Calculations on the (100) surface of Ga2NP (space group Pmn21) (7.0 Å film) with PBEsol yield a surface electron affinity (EA) of 3.7 eV.
With r²SCANh, we obtain for monoclinic Cs<sub>2</sub>SiS<sub>3</sub> (space group C2/m) a formation energy of -1.4 eV/atom.
With GLLB-SC, we obtain for antifluorite K2Se (space group Fm-3m) (on the lattice of K2S) an effective mass of electrons of 0.40 m_0.
Calculations on rhombohedral Mn<sub>3</sub>FeGaCrO<sub>8</sub> (space group R3m) with r²SCAN+U yield a computed VBM–CBM gap of 0.0 eV.
Calculations on AgWF8 (space group Pm) with r²SCAN+U yield a volume per atom of 15 Å3/atom.
Calculations on B2NP (space group Amm2) (-4.5% uniaxial strain along [100]) with LDA yield an E<sub>strained</sub> − E<sub>unstrained</sub> of 28.50 meV/atom and an applied uniaxial stress (σ > 0 for tension) of -17.00 GPa.
With r²SCAN, we obtain for hexagonal Ce<sub>3</sub>MnBi<sub>5</sub> (space group P6<sub>3</sub>/mcm) a formation energy of -0.7 eV/atom.
Experimentally, MoSe2 (P63/mmc) has a cohesive energy of 4.55 eV per atom (heats of formation). Experimentally, MoSe2 (hexagonal, P63/mmc) has a density of 6.9806 g/cm³ (single crystal). Calculations on monoclinic MoSe<sub>2</sub> (space group C2/m) with r²SCAN+rVV10 yield a ρ of 6.66 g/cm^3, an energy above the lowest-energy combination of other phases of 113 meV/atom, a cohesive energy E<sub>c</sub> of 4.44 eV/atom and a density of states at the Fermi energy of 0.13 per eV per atom.
With r²SCAN+U, we obtain for monoclinic ZnFeSi<sub>2</sub>O<sub>6</sub> (space group C2/c) a site magnetic moment (max.) of 3.43 μB, a net magnetization of 0.00 T and a ferromagnetic stabilization energy relative to the lowest competing magnetic order of -1 meV per magnetic atom.
Calculations on trigonal AlB<sub>2</sub>N<sub>2</sub>P (space group P3m1) (+1.5% biaxial strain in the (0001) plane) with PBEsol (remark: doubtful: the gap is so narrow that the bands may be crossed or inverted) yield a computed VBM–CBM gap of 0.1 eV.
Calculations on orthorhombic BaGaF<sub>5</sub> (space group P2<sub>1</sub>2<sub>1</sub>2<sub>1</sub>) with r²SCAN yield a ρ of 5.14 g/cm^3, an energy above the lowest-energy combination of other phases of -77 meV/atom and a cohesive energy E<sub>c</sub> of 4.85 eV/atom.
With PBEsol+DMFT at 600 K with a fixed double counting, we obtain for orthorhombic CaAcV<sub>2</sub>O<sub>6</sub> (space group Imm2) (double counting: fixed, kelvin: 600) a share of the density of states projected onto magnetic ions at the poorer gap edge in dynamical mean-field theory (0 if there is no gap or a wide band sets it) of 0.0 %.